Th3ScAs4 (Pm-3m) / SCAN / cell volume V (Z = 1) 206.7 Å³
HfTiNb2Co2Si4 (Cm) / BEEF-vdW / cell volume V 289.6 Å³ / number of formula units Z 2
MnBiO3 (Pm-3m) / SevenNet-0 (machine-learned potential) / cell volume V 61.01 Å³ / number of atoms in the cell 5 / volume per atom 12.20 Å³
RbY2TlSe4 (P-6m2) / DFT (r2SCAN) / cell volume V (8 atoms) 239.2 Å³
CdZnSe2 (P3m1) / DFT (r2SCAN) / cell volume V 102.4 Å³ / number of formula units Z 1
Ni7Ru (P-6m2) / DFT (PBEsol) / cell volume V (8 atoms) 86.64 Å³
SrZnSb2 (Pnma) / DFT (PBEsol) / cell volume V 428.6 Å³ / number of formula units Z 4 / volume per atom 26.79 Å³
HfTa3Si4 (Pmm2) / MACE-MPA-0 (machine-learned potential) / cell volume V (8 atoms) 129.8 Å³ / volume per atom 16.23 Å³
Cs2RbMnO4 (Imm2) / MACE-MPA-0 (machine-learned potential) / cell volume V 381.2 Å³ / number of formula units Z 2 / volume per atom 23.82 Å³
Sr2Au4SnGe3 (P-4m2) / PET-OMAD-S (machine-learned potential) / cell volume V 217.9 Å³ / number of formula units Z 1
LaAlO3 (I4/mcm) / DFT (r2SCAN) / cell volume V (Z = 4) 218.0 Å³
Au2Ni3AgIn2 (C222) / hybrid DFT (HSE06) / cell volume V 247.8 Å³ / number of formula units Z 2
InGa2AlO6 (C2/c) / DFT (PBEsol) / cell volume V 441.9 Å³ / number of formula units Z 4
Sn7Si5 (C2) / DFT (PBEsol) / cell volume V (24 atoms) 671.9 Å³
CdAl4P4S (I-4) / DFT (r2SCAN) / cell volume V 425.2 Å³ / number of formula units Z 2
Sr5Ge2N6 (P212121) / DFT (r2SCAN) / cell volume V 898.6 Å³ / number of formula units Z 4
Sc2PdCu2 (I4/mmm) / DFT (PBEsol) / cell volume V 157.2 Å³ / number of formula units Z 2
Sc3GeS2 (Immm) / DFT (r2SCAN) / cell volume V 226.1 Å³ / number of atoms in the cell 12 / volume per atom 18.84 Å³
CsTaW3O12 (P213) / DFT (PBEsol) / cell volume V 1104 Å³ / number of formula units Z 4
WCo5PtAl (Amm2) / DFT (PBEsol) / cell volume V 187.6 Å³ / number of formula units Z 2
Zn2PbTe4 (Fmm2) / DFT (PBEsol) / cell volume V (Z = 4) 864.6 Å³ / volume per atom 30.88 Å³
YZrZn (Cmcm) / DFT (r2SCAN) / cell volume V 272.4 Å³ / number of formula units Z 4
GaAlNAs (R3m) / DFT (PBE) / cell volume V (hexagonal axes) 199.0 Å³ / number of formula units Z 3
Y2PdMn3Ga4 (P-4m2) / DFT (r2SCAN) / cell volume V 186.2 Å³ / number of formula units Z 1
KBaPO4 (Pnma) / r²SCAN+rVV10 / cell volume V (28 atoms) 428.7 Å³ / volume per atom 15.31 Å³
LiTlBr4 (C2/m) / vdW-DF3-opt1 / cell volume V (12 atoms) 330.0 Å³
MgRh2Be4 (I4/mmm) / DFT (PBE) / cell volume V (Z = 2) 159.2 Å³
Ba2YNbO6 (Fm-3m) / PET-OMat-S (machine-learned potential) / cell volume V 624.5 Å³ / number of formula units Z 4
BiZn6InSn4O6 (Cm) / r²SCAN+rVV10 / cell volume V (36 atoms) 623.5 Å³
Cd5S3Se2 (R3m) / DFT (PBEsol) / cell volume V (hexagonal axes) 780.9 Å³ / number of formula units Z 3 / volume per atom 26.03 Å³
Pd2SI2 (I41/amd) / r²SCAN+rVV10 / cell volume V (Z = 4) 596.0 Å³ / volume per atom 29.80 Å³
bcc Fe (Im-3m) / DFT (r2SCAN) / cell volume V (2 atoms) 23.66 Å³